Task: estimate the r2SCAN+rVV10 result for the monoclinic ScAl₃N₄(010) [wurtzite (11-20)]/orthorhombic LaInO₃(110) interface.
Answer: interface separation energy 2.34 J/m^2, shortest distance across the interface 1.78 Å and interface dipole barrier 0.20 eV

Q: What does r2SCAN+rVV10 give for the hexagonal Zr₂InN(0001)/orthorhombic NiSi(111) interface?
A: The interface separation energy is 4.50 J/m^2, the shortest distance across the interface is 2.46 Å and the Φ(Zr₂InN) − Φ(NiSi) is 0.08 eV.

Q: What does r2SCAN+rVV10 give for the rhombohedral SrCN₂(011̄2)/cubic La₂O₃(110) interface?
A: The interface separation energy is 1.25 J/m^2, the shortest distance across the interface is 2.48 Å and the interface dipole barrier is 1.06 eV.

Task: estimate the r2SCAN+rVV10 result for the tetragonal AgInTe₂(110)/tetragonal HgCdTe₂(112) [zincblende (110)] interface, lattice match 3.
Answer: interface separation work (W_sep) 0.68 J/m^2, minimum film–substrate interatomic distance 2.77 Å and interface dipole potential step 0.15 eV

Q: What does r2SCAN+rVV10 give for the cubic TiCoSb(110)/cubic BAs(110) interface?
A: The interface separation energy is 1.90 J/m^2, the shortest distance across the interface is 2.11 Å and the interface dipole barrier is -1.08 eV.

Q: What does r2SCAN+rVV10 give for the cubic Cu(111)/orthorhombic Ag₃PS₄(100) interface (remark: this method failed a lab check: work of separation)?
A: The interface separation energy is 1.36 J/m^2.

Task: estimate the r2SCAN+rVV10 result for Fe(110) bonded to N-terminated TaN(0001) (tungsten carbide type).
Answer: work of interfacial separation per unit area 4.89 J/m^2, interfacial work of adhesion (bounded above by 2γ of the metal) 4.89 J/m^2, contact angle θ 43.8 deg and interfacial distance 1.53 Å

Q: What does r2SCAN+rVV10 give for the cubic ScNiBi(110)/cubic HfPdSn(110) interface?
A: The interface separation energy is 3.57 J/m^2, the shortest distance across the interface is 2.60 Å and the interface dipole barrier is -0.515 eV.

Q: What does r2SCAN+rVV10 give for Cmcm ZrSi2(001) on I41/amd HfSiO4(110) (remark: this method failed a lab check: work of separation)?
A: The interface separation energy is 0.924 J/m^2.

Task: estimate the r2SCAN+rVV10 result for the orthorhombic Sr₂Nb₂O₇(010)/cubic Si(100) interface, lattice match 4.
Answer: interface separation energy 1.10 J/m^2, shortest distance across the interface 1.68 Å and interface dipole barrier -1.18 eV

Q: What does r2SCAN+rVV10 give for the trigonal Ag₂F(101̄0)/tetragonal InGaP₂(100) [zincblende (110)] interface (remark: this method failed a lab check: work of separation)?
A: The interface separation energy is 1.59 J/m^2.

Task: estimate the r2SCAN+rVV10 result for the orthorhombic Cu₃Ge(100)/orthorhombic TiGe₂(010) interface.
Answer: interface separation energy 1.85 J/m^2, shortest distance across the interface 2.37 Å and Φ(Cu₃Ge) − Φ(TiGe₂) 0.180 eV

Q: What does r2SCAN+rVV10 give for P63/mmc NiSb(10-10) on Cmcm Ta3N5(001) (remark: this method failed a lab check: work of separation)?
A: The interface separation energy is 1.14 J/m^2.

Task: estimate the r2SCAN+rVV10 result for P21/c NdPO4(001) on I-42d AgGaTe2(101).
Answer: interface separation energy 0.389 J/m^2, shortest distance across the interface 1.99 Å and interface dipole barrier -0.0567 eV

Task: estimate the r2SCAN+rVV10 result for P63/mmc Ti3SiC2(0001) on P-3m1 CaMg2N2(0001) (remark: this method failed a lab check: work of separation).
Answer: interface separation energy 2.26 J/m^2

Task: estimate the r2SCAN+rVV10 result for the TiSi₂(010) (Cmcm)/tetragonal BaMoO₄(001) interface (remark: this method failed a lab check: work of separation).
Answer: interface separation energy 1.41 J/m^2

Q: What does r2SCAN+rVV10 give for the hexagonal Pd₂Si(101̄0)/tetragonal Y₂Ge₂O₇(100) interface (remark: this method failed a lab check: work of separation)?
A: The interface separation energy is 1.35 J/m^2.

Task: estimate the r2SCAN+rVV10 result for R-3c Al2O3(0001) on Pnma Sb2Se3(100).
Answer: interface separation energy 0.387 J/m^2, shortest distance across the interface 2.56 Å and interface dipole barrier 0.650 eV

Q: What does r2SCAN+rVV10 give for the cubic TiIr₃(100)/TiSi₂(010) (Cmcm) interface?
A: The interface separation energy is 5.43 J/m^2, the shortest distance across the interface is 2.32 Å and the Φ(TiIr₃) − Φ(TiSi₂) is -0.13 eV.

Q: What does r2SCAN+rVV10 give for the cubic Al(111)/orthorhombic Ga(001) interface?
A: The interface separation energy is 1.44 J/m^2, the shortest distance across the interface is 2.55 Å and the Φ(Al) − Φ(Ga) is -0.0271 eV.

Task: estimate the r2SCAN+rVV10 result for the cubic ErSb(100)/orthorhombic As₂O₅(100) interface (remark: this method failed a lab check: work of separation).
Answer: interface separation energy 2.39 J/m^2

Task: estimate the r2SCAN+rVV10 result for the monoclinic MoTe₂(001)/orthorhombic NiB(010) interface.
Answer: interface separation energy 0.74 J/m^2, shortest distance across the interface 2.52 Å and Φ(MoTe₂) − Φ(NiB) -0.46 eV

Q: What does r2SCAN+rVV10 give for the tetragonal MgF₂(100)/tetragonal AgInTe₂(110) interface?
A: The interface separation energy is 0.351 J/m^2, the shortest distance across the interface is 2.31 Å and the interface dipole barrier is 0.277 eV.

Task: estimate the r2SCAN+rVV10 result for Fd-3m LuRh2(110) on Pm-3m LaAlO3(110) (remark: this method failed a lab check: work of separation).
Answer: interface separation energy 2.07 J/m^2

Q: What does r2SCAN+rVV10 give for the hexagonal ZrTe(112̄0)/tetragonal BaTe₃(100) interface (remark: this method failed a lab check: work of separation)?
A: The interface separation energy is 1.32 J/m^2.

Q: What does r2SCAN+rVV10 give for Ru(0001) bonded to M′-fergusonite-type YTaO₄(010) (remark: this method failed a lab check: a work of adhesion's change between two substrates)?
A: The work of interfacial separation per unit area is 0.99 J/m^2, the interfacial work of adhesion (bounded above by 2γ of the metal) is 0.99 J/m^2 and the contact angle θ is 134 deg.

Q: What does r2SCAN+rVV10 give for the tetragonal Ir₃Si(001)/hexagonal Mg(0001) interface, lattice match 4?
A: The interface separation energy is 4.09 J/m^2, the shortest distance across the interface is 2.53 Å and the Φ(Ir₃Si) − Φ(Mg) is 1.37 eV.

Q: What does r2SCAN+rVV10 give for R32 Ga7Te10(01-12) on P4/mmm K2PdCl4(201)?
A: The interface separation energy is 0.38 J/m^2, the shortest distance across the interface is 2.36 Å and the interface dipole barrier is 0.56 eV.

Q: What does r2SCAN+rVV10 give for P42/mnm MoO2(101) on F-43m ScPtSb(110) (remark: this method failed a lab check: work of separation)?
A: The interface separation energy is 1.79 J/m^2.

Task: estimate the r2SCAN+rVV10 result for the orthorhombic TaIrTe₄(001)/tetragonal Mo₂N(100) interface.
Answer: interface separation energy 1.14 J/m^2, shortest distance across the interface 2.72 Å and Φ(TaIrTe₄) − Φ(Mo₂N) 0.607 eV

Q: What does r2SCAN+rVV10 give for the cubic ScAs(100)/tetragonal TiAlN₂(110) [rock salt (100)] interface, lattice match 3?
A: The interface separation energy is 0.978 J/m^2, the shortest distance across the interface is 2.66 Å and the Φ(ScAs) − Φ(TiAlN₂) is 1.85 eV.

Task: estimate the r2SCAN+rVV10 result for the hexagonal Hf(101̄1)/cubic SrZrO₃(110) interface (remark: this method failed a lab check: work of separation).
Answer: interface separation energy 2.24 J/m^2